Compound; Symmetry; Theory; Result
Y2ZnRuO6; P21/c; r2SCAN; unit cell volume (20 atoms) 229.4 Å³
orthorhombic AgCdLa₄Mg₆; Fmm2, no. 42; r2SCAN; "unit cell volume (Z = 4) 1319 Å³; volume per atom 27.48 Å³"
Ag3O4; P21/c; MACE-MPA-0 (machine-learned potential); "cell volume 192.0 Å³; number of atoms in the cell 14; volume per atom 13.71 Å³"
CePt3B; P4mm; PBE; "unit cell volume (Z = 1) 82.45 Å³; volume per atom 16.49 Å³"
monoclinic AlCa₃N₃; P2₁/c, no. 14; r2SCAN+rVV10; unit cell volume (Z = 4) 403.8 Å³
triclinic F₂₀MgMo₃; P1̄, no. 2; r2SCAN+U+rVV10; "unit cell volume (Z = 1) 314.9 Å³; volume per atom 13.12 Å³"
monoclinic AsIn₄P₃S₄; Cm, no. 8; r2SCAN; unit cell volume (24 atoms) 505.2 Å³
cubic Ba₂LaO₆P; Fm3̄m, no. 225; revPBE; "unit cell volume 581.9 Å³; number of atoms in the cell 40"